DFT results

monoclinic W2S3Te (P2/m, no. 10), free-standing 2D crystal, 1 monolayer | r²SCAN+D3(BJ)-ATM+SOC | cleavage energy 0.3 J m⁻²
HfSeTe (Cm), sheet, 1 layer | rVV10 | cleavage energy 0.4 J m⁻²
ScSb5Se3Te6 (Cm), sheet, 1 layer | MACE-MPA-0+D3(BJ) (machine-learned potential) | cleavage energy 0.4 J m⁻²
tetragonal SrHI (P4/nmm, no. 129), free-standing 2D crystal, 1 monolayer | r²SCAN+D3(BJ) | cleavage energy 0.3 J m⁻²
orthorhombic SnSe (Pnma, no. 62), free-standing 2D crystal, 3 layers thick | r²SCAN+rVV10 | cleavage energy 0.5 J m⁻²
trigonal PtSSe (P-3m1, no. 164), free-standing 2D crystal, 4 layers thick | rVV10 | cleavage energy 0.5 J m⁻²